r²SCAN+rVV10 with HSE06 band edges run on ZnAs2O4 [P21/c], Zn on As's site, site 4e at 0.01 0.73 0.09, in the growth that favours it most (remark: further charges may be stable) finished: E_form at the VBM (q = 0) = 2.58 eV, E_form at the VBM (q = -1) = 4.00 eV
r2SCAN run on cubic barium gadolinium tantalum oxide [Fm-3m] finished: average atomic basin volume of barium from Bader analysis = 23.4 Å3, average atomic basin volume of gadolinium from Bader analysis = 13.7 Å3, average atomic basin volume of tantalum from Bader analysis = 8.8 Å3, average atomic basin volume of oxygen from Bader analysis = 14.2 Å3
LDA+U run on cubic perovskite thallium manganese trifluoride, -2% uniaxial strain parallel to [001] finished: conduction-band effective mass = 0.44 m_0
DD-RSH-CAM run on GeF4 [I-43m], at 3 GPa finished: computed VBM–CBM gap = 13.09 eV
HSE06 run on Mg3Te2Se [Cc], F on Se's site finished: (+/0) donor level above the valence band = 2.48 eV, (+/0) donor level below the conduction band = 0.73 eV, (0/−) acceptor level above the valence band = 2.49 eV, (0/−) acceptor level below the conduction band = 0.72 eV
PBEsol run on rhombohedral Ga3InMg2O8 [R-3m] (remark: without LO-TO splitting) finished: highest-frequency Γ mode without LO–TO splitting = 650 cm⁻¹
r2SCAN run on LaIrSi3 [I4mm] finished: incompressibility = 129 GPa
r2SCAN run on tetragonal AcLaN4Np [I4mm] finished: magnetic moment per atom = 0.00 μ_B/atom
r²SCAN with spin–orbit coupling run on orthorhombic La4N2S3 [Pnnm], electrons finished: thermopower S with 1e+18 carriers/cm³ at 300 K = -511 μV K⁻¹, thermopower S with 1e+19 carriers/cm³ at 300 K = -315 μV K⁻¹, thermopower S with 1e+20 carriers/cm³ at 300 K = -138 μV K⁻¹, thermopower S with 1e+21 carriers/cm³ at 300 K = -32 μV K⁻¹
HSE06 run on monoclinic AgInSSe [Cc], N substituting for S finished: (0/−) acceptor level above the valence band = 0.43 eV, (0/−) acceptor level below the conduction band = 0.79 eV
r²SCAN with HSE06 band edges run on monoclinic B3Ca5FO9 [Cm], Be substituting for B, 4b position, fractional coordinates 0.42, 0.3, 0.05, optimal growth conditions for forming the defect finished: defect formation energy at mid-gap = 0.04 eV
r2SCAN run on O as an interstitial at the interface of CoSi2(001) on Si(001), sevenfold, 1.69×10¹⁴ per cm² (remark: another sort of site lies lower; the contact is strongly strained; a lone dopant may differ; an idealized interface; this method failed its lab check) finished: segregation energy from bulk Si = -0.37 eV, segregation energy E_seg from the CoSi2 interior = -1.66 eV, partition energy in CoSi2 relative to Si = 1.28 eV
r2SCAN run on BaCuSi2O6 [I41/acd] finished: energy above hull (E_hull) = 0.0 meV atom⁻¹, cohesive energy per atom = 5.93 eV atom⁻¹, D_calc = 4.18 g/cm^3
r2SCAN run on tetragonal Ca2La2Li12Te3 [P4/nmm] finished: V/N = 26.2 Å3/atom
r2SCAN run on PtCu2Zn6 [P-3m1] finished: resistivity–mean free path product along the worst axis = 13.3 ×10⁻¹⁶ Ω m²
HSE06 run on cubic MnNbO6Sr2 [Fm-3m], starting from the Fm-3m structure finished: magnetic moment per atom = 0.40 μ_B/atom